Fe2PtNi in Cmmm, no. 65 / GGA-PBE (remark: another spin order may be lower) / net magnetic moment 6.37 μB/formula unit
Y2TaS5 in P-3, no. 147 / r²SCAN+rVV10 / net magnetic moment 0.00 μB/formula unit
RbNa5Bi2 in P3m1, no. 156 / r²SCAN+rVV10 / net magnetic moment 0.00 μB/formula unit
LiMgCuGa in F-43m, no. 216 / GGA-PBEsol / net magnetic moment 0.00 μB/formula unit